Simulation summary

Calculations on GaK<sub>3</sub>As<sub>2</sub> (Ibam) with HSEsol yield a net moment per formula unit of 0.00 μB. With DFT-LDA, we obtain for Ni<sub>2</sub>PdPt<sub>3</sub>Fe<sub>2</sub> (Pmm2) (remark: another spin order may be lower) a net moment per formula unit of 8.98 μB. With r2SCAN meta-GGA, we obtain for PbPt<sub>3</sub>K<sub>2</sub> (P6<sub>3</sub>/mmc) a total magnetic moment per formula unit of 0.00 μB. Calculations on Ni3S2 (R32) with r²SCAN+D4 yield a net moment per formula unit of 0.00 μB. With DFT (PBE), we obtain for Co<sub>5</sub>Li<sub>5</sub>B<sub>2</sub> (F-43m) (remark: another spin order may be lower) a total spin moment of 5.30 μB/formula unit. Calculations on layered perovskite VSr<sub>2</sub>O<sub>4</sub> with LAK (remark: other calculations of this phase find no net moment) yield a total magnetization of 1.00 μB per formula unit. Calculations on RbTi2O4 (P-1) with r2SCAN meta-GGA yield a total spin moment of 0.00 μB per formula unit. With r²SCAN+rVV10, we obtain for Rh<sub>2</sub>CsB<sub>2</sub> (I4/mmm) a magnetic moment per formula unit of 0.00 μB. Calculations on Cd<sub>3</sub>NaK<sub>4</sub>F<sub>12</sub> (Im-3m) with r2SCAN meta-GGA yield a total spin moment of 1.0 μB/formula unit. With rSCAN, we obtain for TiNiLi<sub>2</sub>S<sub>4</sub> (P2/m) (remark: another spin order may be lower) a total spin moment of 1.96 μB/formula unit. Calculations on Sc<sub>5</sub>Sb<sub>4</sub>S (C2/m) with r2SCAN meta-GGA yield a magnetic moment per formula unit of 0.00 μB. Calculations on CrVZnO<sub>4</sub> (Imma) with PBE+U yield a M<sub>tot</sub> per f.u. of 0.00 Bohr magnetons.